Simulation summary

* SbBr2 (C2/m): r2SCAN+D4 frequency of ¹²¹Sb's highest NQR line 164.6 MHz